Simulation summary

formula & symmetry & theory & result \\
\hline
Co5CuPt2 & P3m1, no. 156 & EAM (force field) & cell volume V (8 atoms) 96.23 Å³; volume per atom 12.03 Å³ \\
TiPt2S2Se4 & P3m1 & HSE06+D3(BJ) & cell volume V 174.7 Å³; number of formula units Z 1 \\
Ruddlesden-Popper Ba2O4Sn & I4/mmm, no. 139 & r2SCAN meta-GGA & cell volume V 230.6 Å³; number of atoms in the cell 14 \\
AlCuH4 & Cmmm, no. 65 & DFT-LDA & cell volume V 93.07 Å³; number of formula units Z 2 \\
zinc blende GaSb & - & DFT-LDA & cell volume V (Z = 4) 221.3 Å³ \\
P2Pd & C2/c, no. 15 & r2SCAN meta-GGA & cell volume V 202.6 Å³; number of atoms in the cell 12; volume per atom 16.88 Å³ \\
Tb2CuInC & P4/mmm & SevenNet-0 (machine-learned potential) & cell volume V 102.0 Å³; number of formula units Z 1 \\
AlBN2 & Cm & rev-vdW-DF2 & cell volume V 72.46 Å³; number of formula units Z 2; volume per atom 9.057 Å³ \\
AlScTe3 & P21/m, no. 11 & GGA-PBEsol & cell volume V 315.9 Å³; number of formula units Z 2; volume per atom 31.59 Å³ \\
PrMn2Ge2C & P4/mmm & GGA-PBE & cell volume V (Z = 1) 86.43 Å³ \\
Co2SbAsS2 & P21 & PET-OMat-S+D3(BJ) (machine-learned potential) & cell volume V 180.6 Å³; number of formula units Z 2; volume per atom 15.05 Å³ \\
GeMgTe2 & P-3m1, no. 164 & r²SCAN+rVV10 & cell volume V (4 atoms) 106.8 Å³; volume per atom 26.70 Å³ \\